{"compound": "O8 Si3 Zr1", "space_group": "C2/m", "method": "rigid-ion Morse (force field)", "cell volume (Z = 2) [Å³]": 224.7}
{"compound": "In3 Pa1", "space_group": "Pm-3m", "method": "r2SCAN meta-GGA", "unit cell volume [Å³]": 100.2, "number of formula units Z": 1}
{"compound": "Cu8 Ga3 Ti5", "space_group": "P4/mmm", "method": "r2SCAN meta-GGA", "cell volume (Z = 1) [Å³]": 218.9}
{"compound": "delafossite CuRhO₂", "space_group": "R-3m", "method": "WC", "unit-cell volume (hexagonal axes, Z = 3) [Å³]": 139.5}
{"compound": "Mo2 N5 W3", "space_group": "Cm", "method": "DFT (PBEsol)", "conventional cell volume [Å³]": 200.2, "number of formula units Z": 2, "volume per atom [Å³]": 10.01}
{"compound": "TlBiS2", "space_group": "R3m", "method": "r2SCAN meta-GGA", "unit cell volume (hexagonal axes, 12 atoms) [Å³]": 331.2}
{"compound": "C1 In6 N2", "space_group": "C2/m", "method": "MACE-MPA-0 (machine-learned potential)", "unit-cell volume (18 atoms) [Å³]": 325.2}
{"compound": "Ag1 Cu1 Ga2 Se4", "space_group": "Fmm2", "method": "r2SCAN meta-GGA", "unit cell volume (Z = 4) [Å³]": 745.6}
{"compound": "Pb2 S5 Sn2 Zn1", "space_group": "R-3m", "method": "DFT (PBEsol)", "unit cell volume (hexagonal axes) [Å³]": 682.8, "number of atoms in the cell": 30}
{"compound": "Sc1 Se2", "space_group": "P-1", "method": "r²SCAN+D3(BJ)", "cell volume V (6 atoms) [Å³]": 150.3, "volume per atom [Å³]": 25.05}
{"compound": "B5N2As3", "space_group": "R3m", "method": "HSE06 hybrid DFT", "volume of the unit cell (hexagonal axes) [Å³]": 314.7, "number of atoms in the cell": 30}
{"compound": "Cu2Th3P2O4", "space_group": "I4/mmm", "method": "r2SCAN meta-GGA", "cell volume (22 atoms) [Å³]": 339.7}
{"compound": "rock salt niobium(III) nitride", "method": "rSCAN", "volume of the conventional unit cell [Å³]": 84.92, "number of formula units Z": 4}
{"compound": "Cl6 Gd1 La1", "space_group": "P-1", "method": "r2SCAN meta-GGA", "unit-cell volume (Z = 2) [Å³]": 413.0}
{"compound": "Ba2 O5 Y2", "space_group": "C2/m", "method": "MACE-MPA-0 (machine-learned potential)", "volume of the conventional unit cell [Å³]": 323.3, "number of formula units Z": 2}
{"compound": "B4 Mn3 V3", "space_group": "Amm2", "method": "DFT (PBE)", "volume of the unit cell (20 atoms) [Å³]": 184.8}